crystal	space group	method	result
Sc2Co3Al	P63/mmc	DFT-r2SCAN	imaginary part of the interband dielectric function at 0.5 eV 89; imaginary part of the interband dielectric function at 0.75 eV 52; imaginary part of the interband dielectric function at 1 eV 37; imaginary part of the interband dielectric function at 1.25 eV 35; imaginary part of the interband dielectric function at 1.5 eV 32; imaginary part of the interband dielectric function at 2 eV 20
Ga3Au4Y2Ge	P-4m2	DFT-r2SCAN	imaginary part of the interband dielectric function at 3 eV 11; imaginary part of the interband dielectric function at 5 eV 7.6
BiAgMg	R3m	r²SCAN+rVV10	imaginary part of the interband dielectric function at 0.5 eV 14; imaginary part of the interband dielectric function at 0.75 eV 8.7; imaginary part of the interband dielectric function at 1 eV 18; imaginary part of the interband dielectric function at 1.25 eV 26; imaginary part of the interband dielectric function at 1.5 eV 37; imaginary part of the interband dielectric function at 2 eV 24
C15 Laves phase Mg2Ce	-	DFT-r2SCAN	imaginary part of the interband dielectric function at 3 eV 8.3; imaginary part of the interband dielectric function at 5 eV 7.8
Y3Ag4SnS8	R-3m	DFT-r2SCAN	imaginary part of the interband dielectric function at 3 eV 3.5; imaginary part of the interband dielectric function at 5 eV 9.6
CuBa2P2	C2/m	r²SCAN+rVV10	imaginary part of the interband dielectric function at 3 eV 10; imaginary part of the interband dielectric function at 5 eV 7.4
Na6BaHg2	P4/mmm	DFT-r2SCAN	imaginary part of the interband dielectric function at 0.5 eV 98; imaginary part of the interband dielectric function at 0.75 eV 46; imaginary part of the interband dielectric function at 1 eV 31; imaginary part of the interband dielectric function at 1.25 eV 14; imaginary part of the interband dielectric function at 1.5 eV 6.9; imaginary part of the interband dielectric function at 2 eV 2.3
BaCu12Si6	R-3m	DFT-r2SCAN	imaginary part of the interband dielectric function at 0.5 eV 105; imaginary part of the interband dielectric function at 0.75 eV 57; imaginary part of the interband dielectric function at 1 eV 34; imaginary part of the interband dielectric function at 1.25 eV 23; imaginary part of the interband dielectric function at 1.5 eV 19; imaginary part of the interband dielectric function at 2 eV 18
Li3Cu2Ge2	R-3m	DFT-r2SCAN	imaginary part of the interband dielectric function at 0.5 eV 53; imaginary part of the interband dielectric function at 0.75 eV 38; imaginary part of the interband dielectric function at 1 eV 28; imaginary part of the interband dielectric function at 1.25 eV 18; imaginary part of the interband dielectric function at 1.5 eV 11; imaginary part of the interband dielectric function at 2 eV 7.4
Ga5Ru6Mo	Immm	DFT-r2SCAN	imaginary part of the interband dielectric function at 0.5 eV 53; imaginary part of the interband dielectric function at 0.75 eV 41; imaginary part of the interband dielectric function at 1 eV 31; imaginary part of the interband dielectric function at 1.25 eV 23; imaginary part of the interband dielectric function at 1.5 eV 21; imaginary part of the interband dielectric function at 2 eV 23
NiTiSb	F-43m	DFT-r2SCAN	imaginary part of the interband dielectric function at 3 eV 20; imaginary part of the interband dielectric function at 5 eV 8.9
Pd2NbGa	P4/mmm	DFT-r2SCAN	imaginary part of the interband dielectric function at 0.5 eV 48; imaginary part of the interband dielectric function at 0.75 eV 29; imaginary part of the interband dielectric function at 1 eV 26; imaginary part of the interband dielectric function at 1.25 eV 24; imaginary part of the interband dielectric function at 1.5 eV 23; imaginary part of the interband dielectric function at 2 eV 15
InSr3O	C2/m	r²SCAN+rVV10	imaginary part of the interband dielectric function at 3 eV 3.6; imaginary part of the interband dielectric function at 5 eV 3.3
GaAgScLa	F-43m	DFT-r2SCAN	imaginary part of the interband dielectric function at 0.5 eV 29; imaginary part of the interband dielectric function at 0.75 eV 65; imaginary part of the interband dielectric function at 1 eV 32; imaginary part of the interband dielectric function at 1.25 eV 27; imaginary part of the interband dielectric function at 1.5 eV 22; imaginary part of the interband dielectric function at 2 eV 13
CuRh3La4	Pmm2	DFT-r2SCAN	imaginary part of the interband dielectric function at 3 eV 15; imaginary part of the interband dielectric function at 5 eV 8.0
AlPtY	Pnma	DFT-r2SCAN	imaginary part of the interband dielectric function at 0.5 eV 48; imaginary part of the interband dielectric function at 0.75 eV 45; imaginary part of the interband dielectric function at 1 eV 45; imaginary part of the interband dielectric function at 1.25 eV 30; imaginary part of the interband dielectric function at 1.5 eV 21; imaginary part of the interband dielectric function at 2 eV 13
Ga2AuSc5	I4/mcm	DFT-r2SCAN	imaginary part of the interband dielectric function at 3 eV 8.6; imaginary part of the interband dielectric function at 5 eV 6.6
Cu5PtPd6	P2/m	DFT-r2SCAN	imaginary part of the interband dielectric function at 3 eV 10; imaginary part of the interband dielectric function at 5 eV 5.9
MnWSrP2	I-4m2	DFT-r2SCAN	imaginary part of the interband dielectric function at 3 eV 9.6; imaginary part of the interband dielectric function at 5 eV 6.3
AgMn2Zr3	P4/mmm	DFT-r2SCAN	imaginary part of the interband dielectric function at 0.5 eV 48; imaginary part of the interband dielectric function at 0.75 eV 35; imaginary part of the interband dielectric function at 1 eV 30; imaginary part of the interband dielectric function at 1.25 eV 24; imaginary part of the interband dielectric function at 1.5 eV 24; imaginary part of the interband dielectric function at 2 eV 19
PdWTi2	P4/mmm	DFT-r2SCAN	imaginary part of the interband dielectric function at 0.5 eV 58; imaginary part of the interband dielectric function at 0.75 eV 48; imaginary part of the interband dielectric function at 1 eV 39; imaginary part of the interband dielectric function at 1.25 eV 37; imaginary part of the interband dielectric function at 1.5 eV 35; imaginary part of the interband dielectric function at 2 eV 41
Al2Zn2Ni3	R-3m	DFT-r2SCAN	imaginary part of the interband dielectric function at 3 eV 7.0; imaginary part of the interband dielectric function at 5 eV 7.8
Ir2Ta2La	I4/mmm	DFT-r2SCAN	imaginary part of the interband dielectric function at 3 eV 11; imaginary part of the interband dielectric function at 5 eV 12
Sc8CSe3S3	R-3m	DFT-r2SCAN	imaginary part of the interband dielectric function at 3 eV 4.8; imaginary part of the interband dielectric function at 5 eV 6.5